formula; space group; system; method; calculated E_gap [eV]
ZrHf4Co; P4/mmm; +2.4% uniaxial strain along [001]; DFT (LDA); 0.00
BiRh2RbSb; I4mm; -; r²SCAN+rVV10; 0.00
Sc5Ni; C2/m; at 8 GPa; MS-B86bl; 0.00
perovskite RhEuO3; -; -; DFT-r2SCAN; 0.08
CuGaP2Cl4; Ccce; -; DFT-HSE06; 4.19
tetragonal SiS2; I-42d; -; DFT-r2SCAN; 3.55
C26H18N4Ni; Cmc21; at 3 GPa; DD-RSH-CAM; 2.61
HgCs2O2; I4/mmm; -; DFT-HSE06; 3.44
Y6C2TeS3; C2/m; -; DFT-r2SCAN; 0.00
Ag2TeO4; Fddd; -; DFT-HSE06; 1.09
MoScC2; -; (11-20) slab, around 8 Å in thickness, indices relative to the ordered structure's axes, outermost Sc exchanged for Hf; DFT-HSE06; 0.00
Gd3AsSe2; Immm; -; DFT-r2SCAN; 0.00
PbCdGe2P4; I-4; -; DFT-r2SCAN; 0.00
CoBiSrSbO6; Pc; -; r²SCAN+U; 3.02
Hf2N2S; P-3m1; at 2 gigapascals; HSEsol; 1.64
Cu3Au-type SnPt3; -; ε_biax = +1% in the (111) plane; HISS+SOC; 0.00
K4Cs2I5Br; Amm2; sheared by +3.6% between the [001] and [010] axes; HISS+SOC; 4.83
Ni8Nb; -; (100) slab, thickness ≈ 11 Å, indexed as {110} in the underlying cubic cell; HSEsol; 0.00
Cs2H2P2O7; C2/c; -; DFT-HSE06; 7.06
MoSrS3; Pm-3m; at 3 gigapascals; DFT (LDA); 0.00
Au2Nb3; I4/mmm; +1.5% [001] uniaxial strain; LAK; 0.00
ordered AlP0.6As0.4; C2; (1 0 0) face, t_film = 4.4 Å; DFT-HSE06; 0.00
KHgTlSe; F-43m; -; DFT-HSE06; 1.71
AlCaSr2O4F; P4/mbm; -; HSEsol; 6.30